{"formula": "La₂Ru₃Si₅", "sg": "P4/mnc, #128", "case": "Mössbauer signal from 99Ru nuclei", "xc": "r2SCAN", "mean isomer shift δ with respect to metallic ruthenium [mm/s]": -0.34}
{"formula": "URu₆P₄", "sg": "P-6m2, #187", "case": "Mössbauer signal from 99Ru nuclei", "xc": "r2SCAN", "mean isomer shift δ with respect to metallic ruthenium [mm/s]": -0.43}
{"formula": "Y₃Ru₃Zn₈", "sg": "Immm, #71", "case": "Mössbauer signal from 99Ru nuclei", "xc": "r2SCAN", "mean isomer shift δ with respect to metallic ruthenium [mm/s]": -0.17}
{"formula": "V₁₂MoRu₃", "sg": "P4/mmm, #123", "case": "Mössbauer signal from 99Ru nuclei", "xc": "r2SCAN", "mean isomer shift δ with respect to metallic ruthenium [mm/s]": 0.25}